{"compound": "AcCuSeO6", "space_group": "P312", "method": "r²SCAN+rVV10", "volume per atom [Å³ per atom]": 13}
{"compound": "Al₃Ga₂InN₆", "space_group": "P3m1", "method": "PET-OMat-S (machine-learned potential)", "volume per atom [Å³ per atom]": 12}
{"compound": "Ca₂LaRh", "space_group": "Cmcm", "method": "r²SCAN", "volume per atom [Å³ per atom]": 32}
{"compound": "Ni₃Pb₄Sc₄", "space_group": "R3", "method": "r²SCAN", "volume per atom [Å³ per atom]": 23}